First-principles data

| formula | space group | functional | distance to the convex hull [meV atom⁻¹] | density [g/cm³] |
|---|---|---|---|---|
| monoclinic InCuCsCl6 | C2 | r²SCAN+U+rVV10 | 51 | 3.15 |